Calculated properties

β-N₂SZr₂, temperature: 300 K
functional: DFT (r2SCAN)
κ_L along a in a single 100 nm grain: 14 W m⁻¹ K⁻¹
grain-interior phonon thermal conductivity parallel to b at 100 nm grain size: 14 W m⁻¹ K⁻¹
lattice thermal conductivity along the c axis within a single 100 nm grain: 6.0 W m⁻¹ K⁻¹

Mg₄MnTe₅ (I4̄, tetragonal), temperature: 300 K
functional: r2SCAN+rVV10
κ_L along a in a single 100 nm grain: 4.4 W m⁻¹ K⁻¹
grain-interior phonon thermal conductivity parallel to b at 100 nm grain size: 4.4 W m⁻¹ K⁻¹
lattice thermal conductivity along the c axis within a single 100 nm grain: 4.3 W m⁻¹ K⁻¹

B₂BeC₂ (Pmmn, orthorhombic), temperature: 300 K
functional: DFT (r2SCAN)
κ_L along a in a single 100 nm grain: 66 W m⁻¹ K⁻¹
grain-interior phonon thermal conductivity parallel to b at 100 nm grain size: 17 W m⁻¹ K⁻¹
lattice thermal conductivity along the c axis within a single 100 nm grain: 65 W m⁻¹ K⁻¹

GeInS₃ (P3̄1m, trigonal), temperature: 600 K
functional: r2SCAN+rVV10
κ_L along a in a single 100 nm grain: 2.5 W m⁻¹ K⁻¹
grain-interior phonon thermal conductivity parallel to b at 100 nm grain size: 2.5 W m⁻¹ K⁻¹
lattice thermal conductivity along the c axis within a single 100 nm grain: 0.59 W m⁻¹ K⁻¹

clinopyroxene zinc metasilicate, temperature: 300 K
functional: DFT (r2SCAN)
κ_L along a in a single 100 nm grain: 1.9 W m⁻¹ K⁻¹
grain-interior phonon thermal conductivity parallel to b at 100 nm grain size: 1.6 W m⁻¹ K⁻¹
lattice thermal conductivity along the c axis within a single 100 nm grain: 4.5 W m⁻¹ K⁻¹

Mn₃PS₈ (R3̄m, rhombohedral), temperature: 300 K
functional: r2SCAN+rVV10
κ_L along a in a single 100 nm grain: 24 W m⁻¹ K⁻¹
grain-interior phonon thermal conductivity parallel to b at 100 nm grain size: 24 W m⁻¹ K⁻¹
lattice thermal conductivity along the c axis within a single 100 nm grain: 1.3 W m⁻¹ K⁻¹

AgB₃O₅ (Pna2₁, orthorhombic), temperature: 600 K
functional: DFT (r2SCAN)
κ_L along a in a single 100 nm grain: 1.9 W m⁻¹ K⁻¹
grain-interior phonon thermal conductivity parallel to b at 100 nm grain size: 1.8 W m⁻¹ K⁻¹
lattice thermal conductivity along the c axis within a single 100 nm grain: 1.9 W m⁻¹ K⁻¹

LiCdBO3 (P-6), at 600 K
functional: DFT (r2SCAN)
κ_L along a in a single 100 nm grain: 1.8 W m⁻¹ K⁻¹
grain-interior phonon thermal conductivity parallel to b at 100 nm grain size: 1.8 W m⁻¹ K⁻¹
lattice thermal conductivity along the c axis within a single 100 nm grain: 4.6 W m⁻¹ K⁻¹

Ba3MnSb2O6 (P-3m1), at 300 K
functional: r2SCAN+U
remark: metallic, and in good metals electrons carry most of the heat; the lattice part leaves out scattering by electrons, so may be too high
κ_L along a in a single 100 nm grain: 1.9 W m⁻¹ K⁻¹
grain-interior phonon thermal conductivity parallel to b at 100 nm grain size: 1.9 W m⁻¹ K⁻¹
lattice thermal conductivity along the c axis within a single 100 nm grain: 1.6 W m⁻¹ K⁻¹

CuSe₂Y (P3m1, trigonal), temperature: 300 K
functional: DFT (r2SCAN)
κ_L along a in a single 100 nm grain: 2.3 W m⁻¹ K⁻¹
grain-interior phonon thermal conductivity parallel to b at 100 nm grain size: 2.3 W m⁻¹ K⁻¹
lattice thermal conductivity along the c axis within a single 100 nm grain: 1.4 W m⁻¹ K⁻¹

Sr3Mn2O6 (R-3c), at 300 K
functional: r2SCAN+U
κ_L along a in a single 100 nm grain: 3.5 W m⁻¹ K⁻¹
grain-interior phonon thermal conductivity parallel to b at 100 nm grain size: 3.5 W m⁻¹ K⁻¹
lattice thermal conductivity along the c axis within a single 100 nm grain: 5.2 W m⁻¹ K⁻¹

Ba4Sb2O (I4mm), at 300 K
functional: r2SCAN+rVV10
κ_L along a in a single 100 nm grain: 1.1 W m⁻¹ K⁻¹
grain-interior phonon thermal conductivity parallel to b at 100 nm grain size: 1.1 W m⁻¹ K⁻¹
lattice thermal conductivity along the c axis within a single 100 nm grain: 0.63 W m⁻¹ K⁻¹